First-principles data

* In3ScY2Te6 (No. 12): r²SCAN+rVV10 electronic density of states at the Fermi level N(E_F) 0.046 per eV per atom
* Y3Mg2Pd4 (C2/m): DFT-r2SCAN imaginary part of the interband dielectric function at 3 eV 8.2, imaginary part of the interband dielectric function at 5 eV 6.6
* 1T-ZrTe2 (P-3m1): r²SCAN+rVV10 DOS at the Fermi level (SOC included) 0.26 per eV per atom
* Hg3Cd3Se2Te4 (No. 21): Stillinger-Weber (force field) bulk modulus B 45 GPa